{"formula": "tetragonal TaO₂(100) deposited on rhombohedral MgCN₂(112̄0), lattice match 4", "xc": "r2SCAN+rVV10", "shortest distance across [Å]": 1.96, "interface dipole [eV]": 2.09}
{"formula": "Sr2Pd3InSn4", "sg": "P-4m2", "xc": "r2SCAN", "permittivity at 633 nm (ε1)": -4.6, "permittivity at 633 nm (ε2)": 13}
{"formula": "Fe6Al2B", "sg": "Fm-3m", "xc": "r2SCAN", "nearest neighbours (Fe–B) [Å]": 1.99, "nearest neighbours (Fe–Al) [Å]": 2.66}
{"formula": "Cu-Ag compound CuAg₆", "sg": "C2/m", "xc": "r2SCAN", "mean interband ε2 from 800 to 2500 nm": 4.1}